First-principles data

| Compound | Space group | Theory | Remark | Result |
|---|---|---|---|---|
| Sc4Ru2In5 | P2/m, #10 | DFT-r2SCAN | - | 3d-projected electron count per Sc site in the occupied bands 1.8; mean energy of the filled scandium 3d states measured from the Fermi level -1.87 eV; 4d-projected electron count per Ru site in the occupied bands 7.5; mean energy of the filled ruthenium 4d states measured from the Fermi level -2.11 eV; 5s-projected electron count per In site in the occupied bands 1.2; mean energy of the filled indium 5s states measured from the Fermi level -5.62 eV |
| Ba2Ir2S5 | P21/m, #11 | DFT-r2SCAN | - | ΔH_f -1.29 eV per atom |
| MoAlSi | Fdd2, #43 | DFT-HSE06 | - | lowest zone-centre optic mode frequency (negative when imaginary) 156.9 1/cm |
| Zr3N2 | R-3m, #166 | DFT-r2SCAN | metallic, and in good metals electrons carry most of the heat | bulk/shear modulus ratio 1.86; longitudinal wave velocity 6.98 km/s; transverse wave speed c_T 3.91 km/s; average elastic wave velocity v_m 4.35 km/s; T_Debye 530 K; amorphous limit of the lattice thermal conductivity 1.4 W/m·K |
| Y4Sc3S8 | C2/m | DFT-r2SCAN | - | reflectivity for light of wavelength 450 nm 7 %; reflectivity for light of wavelength 550 nm 15 %; reflectivity for light of wavelength 633 nm 53 %; reflectivity for light of wavelength 650 nm 59 % |
| Cs2CN2 | Immm, #71 | r2SCAN+rVV10 | - | computed minimum vertical gap between the valence and conduction bands 2.59 eV |
| InS | C2/m | r2SCAN+rVV10 | - | root-mean-square displacement of In along one axis at 0 K 0.043 angstrom; root-mean-square displacement of S along one axis at 0 K 0.053 angstrom |
| ReSi on a Ge (110) substrate | - | r2SCAN with HSE06 band edges | - | Φ_Bn 0.54 eV; Φ_Bp 0.11 eV |